Calculated properties

Compound; Space group; Functional; Result
hafnium telluride (HfTe2); P-3m1; PBE+D3(BJ); "volume of the conventional unit cell (Z = 1) 85.66 Å³; volume per atom 28.55 Å³"
1T-FeCl2; P-3m1; DFT (LDA); "volume of the conventional unit cell 55.60 Å³; number of formula units Z 1; volume per atom 18.53 Å³"